Compound & Space group & Functional & Hole mass (in the ab plane) [m_e] & Hole mass (along c) [m_e] \\
\hline
ZnCr2SnO6 & R3 & r2SCAN+U & 5.8 & 2.8 \\